Computed values

monoclinic MoTe2 (001) with a tetragonal TaAs (101) overlayer
functional: r²SCAN+rVV10
work of separation: 0.969 J m⁻²
shortest interatomic distance across the interface: 2.70 Å
work function difference (TaAs minus MoTe2): -0.295 eV